First-principles data

LiCrB2O5(OH) (C2) / r²SCAN+U / total spin moment: 2.00 μB per formula unit